| Formula | Space group | Method | Result |
|---|---|---|---|
| Sr6AlFeO2 | Fm-3m | N12 | unit cell volume 1049 Å³; number of atoms in the cell 40 |
| Sn3(PO4)F3 | R3 | DFT-HSE06 | unit cell volume (hexagonal axes) 607.2 Å³; number of formula units Z 3; volume per atom 18.40 Å³ |
| orthorhombic Sc4FeRu3In4 | Imm2 | PET-OMat-S (machine-learned potential) | unit-cell volume (Z = 2) 439.0 Å³ |
| tetragonal HfGeO4 | I-4m2 | revTPSS | unit cell volume (Z = 2) 150.2 Å³; volume per atom 12.52 Å³ |
| tetragonal MgTaOs2 | P4/mmm | MS0 | conventional cell volume (Z = 1) 60.87 Å³; volume per atom 15.22 Å³ |
| tetragonal PdAgSn | P4/nmm | DFT-r2SCAN | cell volume V 110.3 Å³; number of atoms in the cell 6 |
| Sc3US6 | P21/m | DFT-r2SCAN | volume of the conventional unit cell (20 atoms) 412.0 Å³; volume per atom 20.60 Å³ |
| SnSi4Ge2C | Pm | r2SCAN+SOC | cell volume V 155.9 Å³; number of atoms in the cell 8 |
| monoclinic AlVTe2O8 | P21/c | LAK | unit cell volume (Z = 4) 643.7 Å³ |
| monoclinic SnSi5N8 | Pm | DFT-HSE06 | unit cell volume 157.5 Å³; number of atoms in the cell 14 |
| rhombohedral La2CoIr3 | R-3m | DFT-r2SCAN | volume of the conventional unit cell (hexagonal axes) 328.3 Å³; number of atoms in the cell 18 |
| trigonal Ge2S3Se | P3m1 | SevenNet-l3i5+D3(BJ) (machine-learned potential) | unit-cell volume (6 atoms) 119.6 Å³; volume per atom 19.94 Å³ |
| WSTe | R3m | r2SCAN+D3(BJ) | volume of the unit cell (hexagonal axes, Z = 3) 192.2 Å³; volume per atom 21.36 Å³ |
| tetragonal LaZnSi3 | I-4m2 | BEEF-vdW | unit cell volume 191.0 Å³; number of formula units Z 2; volume per atom 19.10 Å³ |
| monoclinic Sc8Cu2In | C2/m | DFT-r2SCAN | volume of the unit cell (Z = 2) 473.4 Å³ |
| Ga3As2Sb | P3m1 | SevenNet-0 (machine-learned potential) | cell volume V 154.1 Å³; number of atoms in the cell 6 |